According to r2SCAN, α-WO₃ [P4/nmm, #129] has a cell volume (Z = 2) of 111.5 Å³.
At the PET-OMat-S (machine-learned potential) level, monoclinic NaLi₃ScNbN₄ [Pm, #6] shows a cell volume of 114.6 Å³ and a number of formula units Z of 1.
At the r2SCAN+rVV10 level, orthorhombic LiMnP [Pnma, #62] shows a unit cell volume of 168.7 Å³ and a number of atoms in the cell of 12.
According to r2SCAN+D3(BJ), triclinic Ti₂PdS₆ [P1̄, #2] has a unit-cell volume of 171.3 Å³, a number of formula units Z of 1 and a volume per atom of 19.03 Å³.
At the MACE-MPA-0 (machine-learned potential) level, orthorhombic HfSi [Cmmm, #65] shows a unit cell volume (4 atoms) of 71.59 Å³.
At the r2SCAN+rVV10 level, Al4Se3S [P3m1] shows a volume of the unit cell of 193.7 Å³ and a number of formula units Z of 1.
At the r2SCAN+rVV10 level, hexagonal SnNbSe₂ [P6̄m2, #187] shows a unit cell volume (Z = 1) of 93.80 Å³.
At the r2SCAN level, KIr2O4 [Pmmn] shows a cell volume V of 418.9 Å³, a number of formula units Z of 4 and a volume per atom of 14.96 Å³.